- MgBe2N2 (P-3m1, #164): r2SCAN meta-GGA root-mean-square displacement of Mg along one axis at 0 K 0.047 Å, root-mean-square displacement of Be along one axis at 0 K 0.057 Å, root-mean-square displacement of N along one axis at 0 K 0.048 Å
- CuTaSe2 (P63mc): r2SCAN, with independent particles k_film(365 nm) 1.52, real part of the film's complex refractive index at 365 nm 3.47
- DyPtSn (P-62m, #189): r2SCAN meta-GGA zz component of the Sn electric-field-gradient tensor in its principal axis system 7.96 ×10²¹ V/m², Sn quadrupolar asymmetry parameter ηQ 0.54
- Np4SO3 (Pm-3m), Se substituting for S, 1 in 4: DFT (PBEsol) substitution energy E_sub 2.6 eV
- Pu2O2Te (P-3m1): HSE06 hybrid DFT net magnetization 2.0 Bohr magnetons per atom
- (101) La2CrN4 surface (Pnma, #62), 2 N termination above La: r2SCAN meta-GGA height of occupied surface states above the valence-band maximum (VBM) 0.20 eV, lowest empty surface level below the bottom of the conduction band 0.32 eV, average surface stress (fxx + fyy)/2 (positive in tension) 0.5 N/m
- SiO2 (P21/c, #14), (100) biaxial strain, ε = -0.75%: r2SCAN meta-GGA strain energy -0.625 meV/atom, average in-plane stress (tensile positive) -0.326 GPa
- BaPt5Au7 (Imm2): r2SCAN meta-GGA E_form -0.2 eV per atom
- ScRhGa (P-62m, #189): r2SCAN meta-GGA average imaginary part of the interband relative permittivity (800–2500 nm) 52
- Hf2Zr3P2Te4 (R-3m, #166): r2SCAN+rVV10 CIELAB lightness L* 73, CIELAB a* 0.00, CIELAB b* 0.00, C*ab 0.00
- Ni5Ga6 (Immm, #71): r2SCAN meta-GGA bulk modulus B0 158 GPa
- ZnBe2Te3 (Cc, #9): r2SCAN meta-GGA electron effective mass m* 0.41 m_0
- interface of Al0.125Ga0.875As0.5625Sb0.4375 with GaAsSb (Sb content 43.75%), pseudomorphic on InP(001): HSE06 + spin-orbit coupling electron barrier from Al0.125Ga0.875As0.5625Sb0.4375 into GaAs0.5625Sb0.4375 -0.097 eV, hole barrier from Al0.125Ga0.875As0.5625Sb0.4375 into GaAs0.5625Sb0.4375 -0.056 eV, calculated bandgap of Al0.125Ga0.875As0.5625Sb0.4375 0.843 eV, calculated bandgap of GaAs0.5625Sb0.4375 0.690 eV
- (331) Heusler Ni2MnSn surface (Fm-3m, #225): r2SCAN meta-GGA vacuum work function 4.2 eV
- RaLaBr5 (C2/c, #15): r2SCAN+rVV10 energy offset between the first and second valence bands 0.25 eV
- Ba5PdAu2N (Cmc21, #36): r2SCAN meta-GGA volume per atom 34 Å³/atom